{"formula": "cesium titanium chloride (Cs3TiCl7)", "sg": "P4/mbm", "xc": "r2SCAN+rVV10", "E above hull [meV/atom]": 32, "atomization energy per atom [eV/atom]": 3.72, "calculated density [g/cc]": 3.31}
{"formula": "Fe7Co5PtNi", "sg": "P4mm", "xc": "GGA-PBEsol", "computed electronic band gap [eV]": 0.00}
{"formula": "Ga2ZnSe3S", "sg": "P1", "xc": "r²SCAN", "largest linear electro-optic coefficient [pm/V]": 3.91, "maximum electro-optic figure of merit n³r [pm/V]": 64.2, "maximum electro-optic figure of merit n³r/ε (ε along the field) [pm/V]": 6.79}
{"formula": "half-Heusler RuVSb", "xc": "HSE06 + SOC", "n_i at 600 K [per cm³]": 1.3e+16, "n_i at 900 K [per cm³]": 8.2e+17}
{"formula": "tantalum boride (Ta5B6)", "sg": "Cmmm", "case": "at 300 K", "xc": "r²SCAN", "median heat-carrier MFP [nm]": 150, "thermal-conductivity-weighted median phonon group velocity [km s⁻¹]": 2.8, "median τ of heat-carrying phonons [ps]": 57}
{"formula": "barium rhodium tungsten oxide (Ba3Rh2WO9)", "sg": "P63/mmc", "xc": "r²SCAN", "computed electronic band gap [eV]": 1.83}
{"formula": "AgCaSeBr", "sg": "R-3m", "xc": "r2SCAN+rVV10 shifted to the HSE06 gap", "computed E_onset − E_g [eV]": 0.03, "threshold energy for direct absorption of 10 per micrometer [eV]": 3.95, "α_direct at λ = 589 nm [per μm]": 0.00, "ideal solar cell efficiency for a 0.5 μm thick absorber with direct absorption only [%]": 9.4}
{"formula": "Fe5RuIr6", "sg": "Immm", "xc": "r²SCAN", "EFG V_zz (Ru) [×10²¹ V/m²]": 2.02, "magnitude of the Ru quadrupole coupling constant [MHz]": 22.5, "highest NQR transition frequency for Ru [MHz]": 6.10}
{"formula": "cesium strontium magnesium sulfide (Cs2SrMg2S4)", "sg": "C2/m", "xc": "SevenNet-l3i5 (machine-learned potential)", "K_0 [GPa]": 24}
{"formula": "NaInSe2", "sg": "R-3m", "xc": "r²SCAN", "remark": "without LO-TO splitting", "highest optical phonon frequency at Γ [cm^-1]": 204}
{"formula": "La-Pd-Sn compound La3Pd6Sn5", "sg": "Pmmn", "xc": "r²SCAN", "La 5d partial density of states at the Fermi level per eV per La atom": 0.61, "La 4f partial density of states at the Fermi level per eV per La atom": 0.078, "Pd 4d partial density of states at the Fermi level per eV per Pd atom": 0.24, "Sn 5s partial density of states at the Fermi level per eV per Sn atom": 0.038, "Sn 5p partial density of states at the Fermi level per eV per Sn atom": 0.51}
{"formula": "Cu-Au-Ga compound Cu2Au7Ga2", "sg": "C2/m", "xc": "r²SCAN", "volume-specific absorption cross-section σ_abs/V of a small sphere in H₂O (400–700 nm) [μm²/μm³]": 22, "volume-specific absorption cross-section σ_abs/V of a small sphere in H₂O (700–1350 nm) [μm²/μm³]": 2.3}